DFT results

[r²SCAN] Ca3TeO6 (11-20) surface [R-3] (remark: on (11−20), next to Ca and O): Ea(H2(g) dissociative adsorption, r2SCAN) = 0.019 eV, r2SCAN activation energy for dissociation of adsorbed H2 = 0.21 eV, ETS(H2 dissociation, r²SCAN) = 0.02 eV, dissociative chemisorption energy of H2 with fragments on neighbouring sites at the r²SCAN level = -0.40 eV